compound  symmetry  theory  result
Th₂Cu₂Se (thorium copper selenide)  R-3m  DFT (r2SCAN)  volume of the unit cell (hexagonal axes, Z = 3) 342.4 Å³
Dy4Fe3C6  R-3m  DFT-PBE  volume of the unit cell (hexagonal axes) 558.9 Å³; number of formula units Z 3
Ag₃Mg₄F₁₂ (silver magnesium fluoride)  Im-3  DFT (r2SCAN)  volume of the unit cell (38 atoms) 467.8 Å³
Nb-Mo-Ru compound Nb₄Mo₃Ru  Pmmm  DFT-PBEsol  volume of the unit cell 128.4 Å³; number of formula units Z 1